{"formula": "high-temperature clinoenstatite (magnesium metasilicate)", "sg": "#15", "case": "self-trapped electron polaron", "xc": "DFT (r2SCAN)", "remark": "no self-trapped carrier was found", "trapping energy [eV]": 0.00}
{"formula": "ZnGa2Se4", "sg": "P-42m", "case": "self-trapped hole", "xc": "DFT (r2SCAN)", "remark": "no self-trapped carrier was found", "trapping energy [eV]": 0.00}
{"formula": "tetrabasic lead sulfate", "sg": "#14", "case": "small hole polaron", "xc": "DFT (r2SCAN)", "trapping energy [eV]": 0.41, "level position above the VBM [eV]": 1.48, "strain energy of the distorted lattice [eV]": 1.07, "migration barrier [eV]": 0.28}
{"formula": "Ba₂LaTaO₆", "sg": "#14", "case": "self-trapped electron polaron", "xc": "DFT (r2SCAN)", "trapping energy [eV]": 0.15, "Ec − Et [eV]": 0.80, "strain energy of the distorted lattice [eV]": 0.65}